Simulation summary

| formula | symmetry | functional | energy above hull (E_hull) [meV per atom] | cohesive energy of the solid [eV atom⁻¹] | density of states at the Fermi level [per eV per atom] | unenhanced Sommerfeld coefficient γ [mJ/(mol K²)] | ρ [g/cm3] | formation energy with SOC [eV atom⁻¹] |
|---|---|---|---|---|---|---|---|---|
| NiTa4S8 | P-3m1, trigonal | r2SCAN+rVV10 | 65 | 5.96 | 0.17 | 5.2 | 7.42 | -1.122 |